First-principles data

r2SCAN+U predicts that CaFeAs2O7 (P21/c, No. 14) has a density-of-states mass of conduction electrons of 0.48 m₀, a 300 K effective density of conduction-band states N_C of 8.3e+18 cm⁻³, a ΔE to next CB (same spin) of 0.81 eV, a density of states effective mass of holes of 27 m₀, a VB effective density of states at 300 K of 3.6e+21 cm⁻³ and an E(VB) − E(VB−1) in the spin channel of the valence-band maximum of 0.00 eV.